Computed values

With r2SCAN+rVV10, we obtain for Ba₂ScPd₃Sb₄ in P4̄m2 a calculated Eg of 0.00 eV.
With AM05, we obtain for V₃Mo₂ in R3̄m (-2.25% uniaxial deformation along [0001]) a calculated Eg of 0.00 eV.
With HSE06, we obtain for Fr₃HI₂ in P3̄m1 a calculated Eg of 3.64 eV.
With HSE06, we obtain for a substitutionally disordered alloy of Hf₀.₉₅₂W₀.₀₄₈Se₂ in P3̄m1 a calculated Eg of 0.74 eV.
Calculations on Ba₂Pt₃Ge₅ in Ibam with r2SCAN yield a calculated Eg of 0.00 eV.
Calculations on Ru₂CuCo₂ in Cm with GAM yield a calculated Eg of 0.00 eV.
With HSE06, we obtain for Sc₄As₃Se in Pm3̄m a calculated Eg of 0.00 eV.
Calculations on clinohedrite (CaZnSiO₄·H₂O) with HSE06 yield a calculated Eg of 5.61 eV.
With r2SCAN, we obtain for Sr₃La₂As₄ in R3 a calculated Eg of 1.24 eV.
Calculations on half-Heusler HfRhBi with rSCAN yield a calculated Eg of 0.59 eV.
Calculations on Fe₃N₂ in R3̄c with HSE06 yield a calculated Eg of 0.00 eV.
With HSE06, we obtain for Tl3PbZrTe4I in C2/c a calculated Eg of 0.87 eV.
With HSE06, we obtain for Cs₂U₂ZrSe₆ in C2/m a calculated Eg of 0.37 eV.
With HSE06, we obtain for SrAlSi₅O₂N₇ in P1 a calculated Eg of 4.75 eV.
Calculations on CdHg7S5Se3 in P3m1 with PBEsol yield a calculated Eg of 0.00 eV.
Calculations on Na₂Cu₂MgSe₄ in C2/m with HSE06 yield a calculated Eg of 0.00 eV.
With r2SCAN, we obtain for LaNiRh₂B in P4/mmm a calculated Eg of 0.00 eV.
With r2SCAN, we obtain for B19 TiNi a calculated Eg of 0.00 eV. Experiment gives TiNi (austenite, Pm-3m) a band gap of 0 eV (metallic, no gap).
With HSE06, we obtain for Tl2HfCl6 in Fm-3m a calculated Eg of 5.01 eV.
With optB86b-vdW, we obtain for Nb₅Se₂ in I4/mmm a calculated Eg of 0.00 eV.
Calculations on Fe₂Co₅Ni in I4/mmm ([001] axis strained by -3%, remaining dimensions unchanged) with HSE06 yield a calculated Eg of 0.00 eV.
With HSE06, we obtain for Cs₂SnCl₄I₂ in I4/mmm a calculated Eg of 2.36 eV.
Calculations on VPd6Ag5 in Cmmm with r2SCAN yield a calculated Eg of 0.00 eV.
Calculations on Al₇As₂Sb₅ in R3m with HISS+SOC yield a calculated Eg of 1.19 eV.
Calculations on CsGaTe₂ in P4₂/m with vdW-DF3-opt2 yield a calculated Eg of 1.26 eV.
With r2SCAN, we obtain for MoTe₇S₈O₃₂ in P1 a calculated Eg of 1.13 eV.
Calculations on ZrRhPt in P6₃/mmc (in the TiRhPt lattice) with HSE12s yield a calculated Eg of 0.00 eV.
With HSE06, we obtain for TaPt₃ in P4/mmm a calculated Eg of 0.00 eV.
With HSE06, we obtain for InGa3Al3Sb7 in R3m a calculated Eg of 0.72 eV.
With B3LYP, we obtain for AsSeI in P2₁/c (remark: it relaxed far from the starting structure) a calculated Eg of 3.27 eV.
Calculations on C10H28Co2N2O18 in P-1 with HSE06 yield a calculated Eg of 4.95 eV.
Calculations on C₇H₁₁ClN₂O₂S in P1̄ with HSE06 yield a calculated Eg of 4.31 eV.